Calculated properties

PBEsol+DMFT gives TiAl (#227) a Sommerfeld coefficient of 11.186 mJ/(mol K²).